{"formula": "Hf4InAl", "sg": "P-6m2", "xc": "r2SCAN+SOC", "unit-cell volume [Å³]": 123.7, "number of formula units Z": 1, "volume per atom [Å³]": 20.62}
{"formula": "Zn₃S₂Te", "sg": "P3m1, no. 156", "xc": "DFT-PBEsol", "unit-cell volume (6 atoms) [Å³]": 132.0}
{"formula": "α-zirconium", "sg": "P6₃/mmc, no. 194", "xc": "DFT-PBEsol", "unit-cell volume [Å³]": 44.76, "number of atoms in the cell": 2}
{"formula": "Sr₂GaO₅B", "sg": "C2, no. 5", "xc": "r2SCAN+U", "unit-cell volume (36 atoms) [Å³]": 428.4}